Calculated properties

1. MoAg4 (space group I4/m, No. 87): vdW-DF2 (remark: another spin order may be lower) net moment 2.86 μB/formula unit
2. ZrVSi (space group Pnma, No. 62): DFT (PBE) magnetic moment 0.00 μB per formula unit